{"formula": "ZnSe", "sg": "C2", "xc": "r2SCAN+D3(BJ)", "volume of the unit cell [Å³]": 242.9, "number of formula units Z": 6}
{"formula": "scandium nickel phosphide Sc2Ni3P4", "sg": "P-4m2", "xc": "DFT-r2SCAN", "volume of the unit cell [Å³]": 125.0, "number of atoms in the cell": 9}
{"formula": "lithium barium selenide Li2BaSe2", "sg": "I4/mmm", "xc": "PBEsol+D3(BJ)", "volume of the unit cell [Å³]": 213.9, "number of formula units Z": 2}
{"formula": "Ru2Co3Ga intermetallic", "sg": "Cmmm", "xc": "DFT-PBEsol", "volume of the unit cell (12 atoms) [Å³]": 142.2}
{"formula": "AuAsTe", "sg": "Pca21", "xc": "rVV10", "volume of the unit cell (12 atoms) [Å³]": 324.6}
{"formula": "potassium barium iridium antimonide KBaIr4Sb4", "sg": "Cmmm", "xc": "r2SCAN+rVV10", "volume of the unit cell [Å³]": 490.2, "number of formula units Z": 2}
{"formula": "tungsten molybdenum nitride W3MoN4", "sg": "Pmn2_1", "xc": "DFT-PBEsol", "volume of the unit cell [Å³]": 160.4, "number of formula units Z": 2, "volume per atom [Å³]": 10.02}
{"formula": "potassium gold oxide KAu3O2", "sg": "P-3m1", "xc": "DFT-PBE", "volume of the unit cell (6 atoms) [Å³]": 151.5, "volume per atom [Å³]": 25.26}
{"formula": "C14H26NiO6", "sg": "P-1", "xc": "rVV10", "volume of the unit cell (Z = 1) [Å³]": 385.1}
{"formula": "cesium mercury telluride Cs2HgTe2", "sg": "I4/mmm", "xc": "DFT-r2SCAN", "volume of the unit cell [Å³]": 575.5, "number of formula units Z": 2, "volume per atom [Å³]": 57.55}
{"formula": "Zr6IrZn intermetallic", "sg": "R-3", "xc": "DFT-r2SCAN", "volume of the unit cell (hexagonal axes) [Å³]": 491.0, "number of formula units Z": 3}
{"formula": "niobium selenide Nb3Se", "sg": "Pm-3n", "xc": "vdW-DF3-opt1", "volume of the unit cell [Å³]": 133.8, "number of atoms in the cell": 8}
{"formula": "NiAu2Zn intermetallic", "sg": "Fm-3m", "xc": "DFT-r2SCAN", "volume of the unit cell [Å³]": 234.2, "number of atoms in the cell": 16}
{"formula": "rhodium palladium antimonide RhPd3Sb8", "sg": "P2/m", "xc": "r2SCAN+rVV10", "volume of the unit cell (12 atoms) [Å³]": 278.9, "volume per atom [Å³]": 23.24}
{"formula": "InAl2PtSr3Sb2", "sg": "Amm2", "xc": "DFT-r2SCAN", "volume of the unit cell [Å³]": 486.2, "number of atoms in the cell": 18}
{"formula": "C4H4N8O2", "sg": "P2_1/c", "xc": "r2SCAN+rVV10", "volume of the unit cell [Å³]": 346.7, "number of atoms in the cell": 36}
{"formula": "SrCu3Ag2 intermetallic", "sg": "P6/mmm", "xc": "DFT-r2SCAN", "volume of the unit cell (Z = 1) [Å³]": 108.4}
{"formula": "ScTiC2", "sg": "R-3m", "xc": "DFT-r2SCAN", "volume of the unit cell (hexagonal axes) [Å³]": 136.1, "number of atoms in the cell": 12, "volume per atom [Å³]": 11.34}
{"formula": "potassium hexafluorohafnate (K2HfF6)", "sg": "Fm-3m", "xc": "r2SCAN+rVV10", "volume of the unit cell (Z = 4) [Å³]": 587.5}
{"formula": "HfTiSe4", "sg": "P-4m2", "xc": "DFT-PBE", "volume of the unit cell [Å³]": 136.6, "number of atoms in the cell": 6}
{"formula": "HfGeO4", "sg": "R-3m", "xc": "LAK", "volume of the unit cell (hexagonal axes) [Å³]": 180.7, "number of atoms in the cell": 18, "volume per atom [Å³]": 10.04}
{"formula": "Mg4RhAu intermetallic", "sg": "P4/mmm", "xc": "DFT-HSE06", "volume of the unit cell [Å³]": 106.9, "number of atoms in the cell": 6}
{"formula": "TaIrPtAl", "sg": "R3m", "xc": "HISS", "remark": "doubtful: it relaxed to a cell whose proportions differ from the given one's by over 8%", "volume of the unit cell (hexagonal axes, Z = 3) [Å³]": 185.8}
{"formula": "delta-SnAu", "xc": "DFT-PBEsol", "volume of the unit cell [Å³]": 90.24, "number of formula units Z": 2}
{"formula": "nickel indium rhodium oxide Ni2InRhO6", "sg": "R3", "xc": "DFT-r2SCAN", "volume of the unit cell (hexagonal axes, 30 atoms) [Å³]": 310.5}
{"formula": "YSc3(BO3)4", "sg": "R32", "xc": "DFT-r2SCAN", "volume of the unit cell (hexagonal axes) [Å³]": 647.4, "number of formula units Z": 3}
{"formula": "RbBaMn4As4", "sg": "P4/mmm", "xc": "DFT-r2SCAN", "volume of the unit cell [Å³]": 240.7, "number of atoms in the cell": 10, "volume per atom [Å³]": 24.07}
{"formula": "aluminum gallium indium oxide AlGaIn2O6", "sg": "R3", "xc": "DFT-PBEsol", "volume of the unit cell (hexagonal axes) [Å³]": 318.2, "number of formula units Z": 3}
{"formula": "indium zirconium nitride In2ZrN2", "sg": "R-3m", "xc": "r2SCAN+D3(BJ)", "volume of the unit cell (hexagonal axes, 15 atoms) [Å³]": 261.7}
{"formula": "GaIn4P2As3", "sg": "Imm2", "xc": "r2SCAN+rVV10", "volume of the unit cell [Å³]": 518.7, "number of atoms in the cell": 20, "volume per atom [Å³]": 25.93}
{"formula": "rubidium beryllium arsenide RbBe4As3", "sg": "P4/mmm", "xc": "PET-OMAD-S (machine-learned potential)", "volume of the unit cell [Å³]": 139.8, "number of atoms in the cell": 8}
{"formula": "rutile-type rhodium dioxide", "xc": "DFT-r2SCAN", "volume of the unit cell (6 atoms) [Å³]": 62.40}